Formula	Theory	Terrace barrier [eV]
Cu on Cu(100), at 355 K and 0.3 ML/s	DFT (PBE)	0.553